Simulation summary

monoclinic MgThI2Br4 in C2/m was studied in r2SCAN+D3(BJ), where its unit-cell volume equals 605.5 Å³, its number of formula units Z equals 2 and its volume per atom equals 37.84 Å³.